Calculated properties

gamma''-NbNi₃ in I4/mmm by PET-MAD-S 1.6 (machine-learned potential) → unit cell volume 96.40 Å³, number of formula units Z 2, volume per atom 12.05 Å³
BaMnGa3 in Pm-3m by SCAN → unit cell volume 110.2 Å³, number of formula units Z 1
zinc-blende AsGa by r2SCAN → unit cell volume (8 atoms) 182.0 Å³
O₆PPtTl in P312 by PBEsol → unit cell volume 99.36 Å³, number of formula units Z 1
CdPd₂Ti in P4/mmm by MACE-MPA-0 (machine-learned potential) → unit cell volume 68.13 Å³, number of formula units Z 1
Si₈TaTi₂Zr in Amm2 by PBEsol → unit cell volume (Z = 2) 351.8 Å³
CoGe₂Ta in P4/nmm by vdW-DF2 → unit cell volume 128.9 Å³, number of formula units Z 2
rutile-type O₂Si by r2SCAN → unit cell volume 46.78 Å³, number of atoms in the cell 6